Simulation summary

Within r2SCAN+U, MnFe3O5 [Cmcm] is found to have a density of states effective mass for electrons of 14 m₀, an electron effective density of states (Nc) at 300 K of 1.3e+21 per cm³, an energy separation to the next conduction band of the same spin of 0.00 eV, an effective hole mass of 8.4 m₀, a hole density-of-states effective mass of 8.9 m₀ and an effective density of states in the valence band at 300 K of 6.6e+20 per cm³. Ge₂PoO₆ [P3̄1m, no. 162] was studied in r2SCAN meta-GGA, where its density of states effective mass for electrons equals 1.1 m₀, its electron effective density of states (Nc) at 300 K equals 3e+19 per cm³, its CB1–CB2 separation equals 0.09 eV, its effective hole mass equals 0.63 m₀, its hole density-of-states effective mass equals 0.98 m₀ and its effective density of states in the valence band at 300 K equals 2.4e+19 per cm³. CsNaZn₃O₄ [Cm, no. 8] was studied in r2SCAN meta-GGA, where its density of states effective mass for electrons equals 0.30 m₀, its electron effective density of states (Nc) at 300 K equals 4.1e+18 per cm³, its CB1–CB2 separation equals 3.36 eV, its effective hole mass equals 3.4 m₀, its hole density-of-states effective mass equals 4.5 m₀ and its effective density of states in the valence band at 300 K equals 2.4e+20 per cm³. NaPmCr₂O₈ [I4̄m2, no. 119] was studied in r2SCAN meta-GGA, where its density of states effective mass for electrons equals 1.2 m₀, its electron effective density of states (Nc) at 300 K equals 3.3e+19 per cm³, its CB1–CB2 separation equals 0.41 eV, its effective hole mass equals 5.2 m₀, its hole density-of-states effective mass equals 6.5 m₀ and its effective density of states in the valence band at 300 K equals 4.2e+20 per cm³.